DFT results

[HSEsol] thortveitite-type Sc2Ge2O7 in C2/m, Rh substituting for Sc, 1 in 6: calculated maximum gap around the Fermi energy = 3.898 eV, calculated gap between the highest occupied and lowest unoccupied levels = 3.898 eV
[rVV10] monoclinic C7H5IO2 in No. 4, at 1.5 GPa (remark: without LO-TO splitting): ω_max(Γ) = 3134 cm-1
[DFT-r2SCAN] monoclinic Ca2NiRuO6(001) in No. 12, terminated by half a layer of Ni, with O beneath: local magnetic moment of the topmost Ni atoms = 1.35 μB
[DFT-r2SCAN] rhombohedral UHf3N4 in No. 166: density of states at the Fermi level with spin-orbit coupling = 0.43 per eV per atom
[r²SCAN with HSE06 band edges] Au/GaP(100) interface (remark: this method failed a lab check: a barrier's change between two contacts on one III–V crystal; this method failed a lab check: a barrier's change between two nitrides or other such compounds on Si or Ge): ΦBn = 1.35 eV, ΦBp = 0.882 eV; vs expt.: Au on GaP: Schottky barrier for electrons 1.34 eV (capacitance), Schottky barrier for holes 0.94 eV
[r²SCAN+rVV10] orthorhombic BaSn2Bi in No. 63: ρλ product along the least favorable axis = 32.6 ×10⁻¹⁶ Ω m²
[DFT-HSE06] tetragonal Ni2ZrGe2(100) in No. 139, 3.8 Å film: electronic density of states near the Fermi level (within about 0.2 eV) = 0.435 states/eV per atom
[DFT-r2SCAN] cubic GaTi2S4 in No. 227: average QTAIM charge of Ga = 1.29 e, average QTAIM charge of Ti = 1.64 e, average QTAIM charge of S = -1.14 e
[r²SCAN+rVV10] monoclinic RbAcSnS4 in No. 11 (remark: elastically unstable): density ρ = 4.43 g/cm3
[PET-OMAD-S (machine-learned potential)] monoclinic MgHg3TeSe3 in No. 8: lowest ω_opt(Γ) (< 0 if imaginary) = 13.92 cm-1
[DFT-r2SCAN] LaRh2Al3 in Cmcm: volume-normalised absorption cross-section of a small spherical particle in water over 400–700 nm = 22 μm²/μm³, volume-normalised absorption cross-section of a small spherical particle in water over 700–1350 nm = 5.5 μm²/μm³
[DFT-r2SCAN] tetragonal Pd9CuSn2 in No. 123: real part of the relative permittivity at 633 nm = -11, imaginary part of the relative permittivity at 633 nm = 24
[DFT-r2SCAN] hexagonal YCr6P4 in No. 187: closest Cr–P contact distance = 2.38 angstrom, closest Y–P contact distance = 2.86 angstrom
[DFT-r2SCAN] rhombohedral GeSi5C2 in No. 160: lowest ω_opt(Γ) (< 0 if imaginary) = 85.01 cm-1
[r²SCAN+rVV10] Ba2InTe4 in P-1: occupied Te 5s band center relative to the valence band maximum = -10.22 eV, Te 5p electron count per atom (filled states) = 4.9, occupied Te 5p band center relative to the valence band maximum = -1.69 eV
[DFT-r2SCAN] La2Pd4Zn3Al in P-4m2: unscreened Drude plasma frequency ħω_p = 4.17 eV, minimum unscreened plasma energy over polarizations = 3.19 eV, lowest plasmon frequency = 11.31 eV, Q_LSP (−ε′/ε″) at 633 nm = 0.48, solar absorptance at zero transmittance = 34 %, T_vis of a 10 nm film = 33 %
[r²SCAN+U+rVV10] cubic Cs2TlVBr6 in No. 225: E above hull = 30 meV atom⁻¹, density ρ = 4.65 g/cm3, SOC-corrected formation energy = -1.437 eV atom⁻¹
[r²SCAN with HSE06 band edges] zinc-blende aluminium phosphide in No. 216, point defect P_i: E_ZPL (hole capture, initial charge 0) = 1.31 eV, reorganization energy for hole capture by the q = 0 defect = 0.78 eV, mean phonon energy ħω for hole capture at q = 0 = 24 meV, crossing-point barrier for nonradiative multiphonon hole capture by the center in charge state 0 = 0.09 eV, emission peak energy for radiative hole capture in charge state 0 = 0.53 eV, PL FWHM (300 K, hole capture, initial charge 0) = 0.49 eV
[DFT-r2SCAN] SnPbSi in P-3m1, on the lattice of SnGeSi: avg. NN distance rNN = 2.512 angstrom, average nearest-neighbor distance at the 4-coordinate Pb site = 2.638 angstrom
[DFT-r2SCAN] LiInSiO4 in Pnma: Froehlich coupling parameter of the electron polaron = 1.96, polaron binding energy for electrons = 140 meV, polaronic electron mass = 0.61 mₑ, valence-band Fröhlich constant = 6.64, effective LO phonon energy ħω_LO = 70 meV
[DFT-r2SCAN] rhombohedral Li2SrMgCl6 in No. 146: formation energy from the elements = -2.3 eV atom⁻¹
[DFT-r2SCAN] tetragonal NaReF8 in No. 129: hole eff. mass (ab plane) = 5.2 mₑ
[r²SCAN+U] triclinic La4NiFe3O12 in No. 2: DOS at EF = 0.068 per eV per atom
[r²SCAN + spin-orbit coupling] triclinic C20H14SSe in No. 2: SOC-induced valence-band spin splitting = 0.00 meV, linear spin-splitting coefficient for holes = 0.00 eV Å, CB spin splitting = 0.00 meV, SOC-induced spin-splitting parameter α (conduction band) = 0.00 eV Å